Computed values

formula  space group  case  theory  remark  thermoelectric power (TEP) at 900 K with doping of 1e+18 per cubic centimetre [μV/K]  thermoelectric power (TEP) at 900 K with doping of 1e+19 per cubic centimetre [μV/K]  thermoelectric power (TEP) at 900 K with doping of 1e+20 per cubic centimetre [μV/K]  thermoelectric power (TEP) at 900 K with doping of 1e+21 per cubic centimetre [μV/K]
barium trimolybdate  P2_1/c  positive charge carriers (holes)  r²SCAN+SOC  The holes are so heavy that they may hop rather than move in bands, which the calculation assumes  850  651  453  256